DFT results

Y2MoO6 [C2/c]; DFT-r2SCAN; F_vib including zero-point energy at 50 K: 67 meV atom⁻¹; F_vib including zero-point energy at 100 K: 66 meV atom⁻¹; F_vib including zero-point energy at 200 K: 57 meV atom⁻¹; F_vib including zero-point energy at 298 K: 40 meV atom⁻¹; F_vib including zero-point energy at 600 K: -46 meV atom⁻¹; F_vib including zero-point energy at 1000 K: -216 meV atom⁻¹